Calculated properties

When H4MnNBr3 (space group P63) is calculated with DFT-PBEsol (remark: not the ground state), the maximum local spin moment is 4.379 μ_B.
When Sr2Pd5Ga4 (space group Fmmm) is calculated with DFT (r2SCAN), the stiffness coefficient c$_{44}$ is 36.4 GPa, the stiffness coefficient c$_{55}$ is 51.8 GPa and the stiffness coefficient c$_{66}$ is 27.8 GPa.
When SrAu$_{2}$In$_{2}$ (space group I4/mmm) is calculated with DFT (r2SCAN), the wavelength of the reflectance dip is 740 nm and the reflectance at the dip minimum is 65 %.
We ran DFT (r2SCAN) on SrCu$_{4}$Ag (space group Cmmm) and found that its volume is 16.8 Å³ per atom.
We ran r²SCAN+D3(BJ) on the (110) surface of HgZn2S3 (space group P21) (3.8 Å film) and found that its surface electron affinity (EA) is 3.56 eV.
We ran r²SCAN+rVV10 on amorphous gallium indium tin zinc oxide (In/(Ga+In+Sn+Zn) = 0.24, Sn/(Ga+In+Sn+Zn) = 0.24, Zn/(Ga+In+Sn+Zn) = 0.2) (remark: a learned potential made the glass) and found that its minimum thermal conductivity κ$_{min}$ at 300 K from the Cahill model is 0.97 W/mK, its high-temperature amorphous limit of thermal conductivity (Cahill–Pohl) is 1.1 W/mK, its longitudinal sound velocity v$_{l}$ is 5.21 km s⁻¹ and its v$_{T}$ is 2.69 km s⁻¹.
When indium phosphide (space group P6$_{3}$/mmc) (at 2 GPa) is calculated with HSE12s, the calculated E$_{gap}$ is 0.00 eV. Measurements on InP (F-43m) at ambient pressure find a band gap of 1.35 eV (300 K).
We ran DFT (r2SCAN) on La2MgIr2Al (space group Ibam) and found that its volume is 22.0 Å³ per atom.
We ran r²SCANh on iridium and found that its isotropic shear modulus is 258 GPa, its polycrystalline Young's modulus E is 636 GPa, its orientation-averaged Poisson's ratio is 0.232, its elastic constant C$_{11}$ is 672 GPa, its elastic constant C$_{12}$ is 258 GPa and its elastic constant C$_{13}$ is 258 GPa. When Ir (Fm-3m) is measured, the shear modulus is 209 GPa (fcc), the Young's modulus is 524 GPa (fcc), the Poisson's ratio is 0.26, the C11 is 580 GPa (single crystal, 300 K) and the C12 is 242 GPa (fcc, 298 K).
When Ba2Hg (space group I4/mmm) is calculated with optB86b-vdW, the formation enthalpy is -0.42 eV atom⁻¹.
We ran HSE06 + spin-orbit coupling on the In$_{0.375}$Al$_{0.625}$As$_{0.9375}$Sb$_{0.0625}$/AlAs$_{0.3125}$P$_{0.4375}$Sb$_{0.25}$ heterojunction on a (001) In$_{0.25}$Ga$_{0.75}$As substrate and found that its E$_{c}$(AlAs$_{0.3125}$P$_{0.4375}$Sb$_{0.25}$) - E$_{c}$(In$_{0.375}$Al$_{0.625}$As$_{0.9375}$Sb$_{0.0625}$) is -0.198 eV, its E$_{v}$(In$_{0.375}$Al$_{0.625}$As$_{0.9375}$Sb$_{0.0625}$) - E$_{v}$(AlAs$_{0.3125}$P$_{0.4375}$Sb$_{0.25}$) is 0.116 eV, its calculated band gap E$_{g}$ of In$_{0.375}$Al$_{0.625}$As$_{0.9375}$Sb$_{0.0625}$ is 1.566 eV and its calculated band gap E$_{g}$ of AlAs$_{0.3125}$P$_{0.4375}$Sb$_{0.25}$ is 1.484 eV.
We ran optPBE-vdW on Ta$_{2}$Ru$_{3}$VN$_{6}$ (space group P-6m2) (on the lattice of Ta2Nb3VN6) and found that its N(E) within ~0.4 eV of E$_{F}$ is 0.861 states/eV per atom.
When Sm$_{2}$Pd$_{2}$In (space group P4/mbm) is calculated with DFT (r2SCAN) (remark: metallic, and in good metals electrons carry most of the heat), the Wiedemann–Franz electronic thermal conductivity at 300 K is 19 W/mK, the ratio of bulk to shear moduli (K/G) is 2.73, the longitudinal sound velocity is 3.79 km s⁻¹, the shear wave velocity is 1.88 km s⁻¹, the average speed of sound is 2.11 km s⁻¹, the Debye temperature θ$_{D}$ is 221 K and the glass limit of κ$_{lat}$ is 0.52 W/mK.
We ran r²SCAN+rVV10 on C$_{13}$H$_{13}$NO (space group P-1) and found that its average QTAIM atomic volume of C is 10.6 Å³, its average QTAIM atomic volume of H is 5.9 Å³, its average QTAIM atomic volume of O is 15.8 Å³ and its average QTAIM atomic volume of N is 12.1 Å³.
We ran DFT (r2SCAN) on NbNiSn (space group P6$_{3}$/mmc) and found that its formation enthalpy is -0.17 eV atom⁻¹.
When conduction-band electrons in CaBi$_{2}$Te$_{4}$ (space group R-3m) is calculated with r²SCAN + spin-orbit coupling (remark: The undoped crystal's own electrons and holes change the coefficient by 10 μV/K or more up to 10¹⁸ per cm³ at 300 K, up to 10¹⁹ at 600 K and up to 10¹⁹ at 900 K, and the second set's often at heavier doping and lower temperature too. Those values hang on the gap, and on giving electrons and holes the same relaxation time. r2SCAN usually makes a gap too narrow. HSE06 gives these bands a gap of 0.16 eV), the thermopower at 900 K for a doping level of 1e+18 cm⁻³ is -56 μV/K, the thermopower at 900 K for a doping level of 1e+19 cm⁻³ is -90 μV/K and the thermopower at 900 K for a doping level of 1e+20 cm⁻³ is -129 μV/K.
When SrZnSi2O6 (space group R-3) is calculated with SOGGA, the hole effective mass (harmonic mean over directions) is 1.871 m_0.
We ran B3LYP on Li$_{3}$F$_{2}$Cl (space group P-3m1) and found that its calculated E$_{gap}$ is 6.41 eV.
We ran r²SCAN+rVV10 on GeSbSe (space group C2/m) and found that its ratio of bulk to shear moduli (K/G) is 1.67, its longitudinal sound velocity is 2.91 km s⁻¹, its shear wave velocity is 1.68 km s⁻¹, its average speed of sound is 1.86 km s⁻¹, its Debye temperature θ$_{D}$ is 182 K and its glass limit of κ$_{lat}$ is 0.37 W/mK.
When HfZr$_{4}$Hg (space group P4/mmm) (on the lattice of HfZr4Zn) is calculated with DFT (r2SCAN), the N(E) within ~0.2 eV of E$_{F}$ is 1.240 states/eV per atom, the Voigt–Reuss–Hill shear modulus is 26.66 GPa, the isotropic Young's modulus in the Voigt–Reuss–Hill (VRH) scheme is 74.06 GPa, the elastic constant C$_{11}$ is 158.1 GPa, the elastic constant C$_{12}$ is 63.15 GPa and the elastic constant C$_{13}$ is 115.6 GPa.
When MgAg$_{2}$ (space group I4/mmm) is calculated with DFT (r2SCAN), the reflectance (λ = 450 nm) is 55 %, the reflectance (λ = 550 nm) is 91 %, the reflectance (λ = 633 nm) is 91 % and the reflectance (λ = 650 nm) is 91 %.
We ran r²SCAN with HSE06 band edges on a nitrogen atom occupying an oxygen lattice site ($\mathrm{N_{O}}$) in Sr$_{2}$InTaO$_{6}$ (space group C2/m) (site 8j at 0.04 0.26 0.3, in the growth that favours it most) (remark: further charges may be stable) and found that its formation energy at the VBM for charge state +3 is -1.55 eV, its formation energy at the VBM for charge state +2 is -0.59 eV, its formation energy at the VBM for charge state +1 is 1.25 eV, its formation energy at the VBM for charge state 0 is 2.78 eV and its formation energy at the VBM for charge state -1 is 4.81 eV.
When ZnMnTi2O6 (space group R3) (for T = 300 K) is calculated with r²SCAN+U, the Λ$_{median}$ of heat-carrying phonons is 34 nm, the v$_{median}$ of heat-carrying phonons is 3.8 km s⁻¹ and the median heat-carrier lifetime is 6.9 ps.
When CaMgGa$_{2}$ (space group Pnma) is calculated with DFT (r2SCAN), the unscreened intraband plasma energy is 3.43 eV, the minimum unscreened ħω_p over polarizations is 2.96 eV, the position of the lowest plasmon resonance is 12.36 eV, the total solar absorptance of an opaque surface is 43 %, the luminous transmittance of a 10 nm thick film is 28 % and the spectral extent of optical hyperbolicity is 0.00 eV.